Calculated properties

Crystal	Space group	Functional	Conventional cell volume [Å³]	Number of formula units Z
Cr7 Nb5 O24	Cmm2	r²SCAN	763.9	2